- BaCoN (Pnma): DFT-r2SCAN mean Bader basin volume (Ba) 27.1 Å³, mean Bader basin volume (Co) 19.6 Å³, mean Bader basin volume (N) 15.4 Å³
- SiC (P3m1): DFT-HSE06 calculated band gap 1.80 eV [measured: SiC (2H, P63mc): band gap 3.3 eV (indirect)]
- CoCu2Al8 (C2/m): DFT-r2SCAN plasma frequency 4.74 eV, rms Fermi velocity 7.45 ×10⁵ m/s, resistivity times mean free path 17.2 ×10⁻¹⁶ Ω m², lowest plasma frequency 3.95 eV, highest plasma frequency 5.29 eV, resistivity times mean free path along best axis 14.2 ×10⁻¹⁶ Ω m²
- K₃Sb₂(NO₃)₂F₇ (C2/m): r2SCAN shifted to the HSE06 gap onset of direct absorption at 1 per μm 4.98 eV, calculated onset above band gap 0.02 eV, onset of direct absorption at 10 per μm 5.26 eV, direct absorption at 589 nm 0.00 per μm, efficiency of an ideal solar cell 0.5 μm thick by direct absorption 0.0 %